DFT results

Sr2TiRuO6 (P4/mmm, tetragonal) was studied in SevenNet-l3i5 (machine-learned potential), where its cell volume (10 atoms) equals 123.7 Å³.
Within DFT (r2SCAN), SrZn3Cu2 (P6/mmm) is found to have a cell volume (Z = 1) of 103.2 Å³.
Within DFT (r2SCAN), ZnWN2 (P6_3/mmc, hexagonal) is found to have a cell volume of 78.62 Å³, a number of formula units Z of 2 and a volume per atom of 9.828 Å³.
Within r2SCAN+rVV10, CsAgAsSe3 (C2/m, monoclinic) is found to have a cell volume of 726.2 Å³ and a number of formula units Z of 4.
Sc2MoS (R-3m, rhombohedral) was studied in MACE-MPA-0 (machine-learned potential), where its cell volume (hexagonal axes, 12 atoms) equals 224.3 Å³.
Within DFT (r2SCAN), SnGe2N4 (Pm, monoclinic) is found to have a cell volume (14 atoms) of 190.4 Å³ and a volume per atom of 13.60 Å³.
KLiBaZnF6 (F-43m, cubic) was studied in DFT (r2SCAN), where its cell volume equals 520.8 Å³ and its number of formula units Z equals 4.
Within DFT (LDA), CsHO (Cmc2_1, orthorhombic) is found to have a cell volume (12 atoms) of 188.5 Å³.
Within optB88-vdW+U, HfNb2TiO8 (Cmm2, orthorhombic) is found to have a cell volume of 293.6 Å³, a number of atoms in the cell of 24 and a volume per atom of 12.24 Å³.
CaInN (P4/nmm) was studied in r2SCAN+rVV10, where its cell volume equals 108.1 Å³ and its number of atoms in the cell equals 6.
Cr3Si-type V3Pt was studied in DFT (r2SCAN), where its cell volume (Z = 2) equals 109.8 Å³.
alpha-chromium sesquioxide was studied in SCAN, where its cell volume (hexagonal axes) equals 288.0 Å³ and its number of formula units Z equals 6.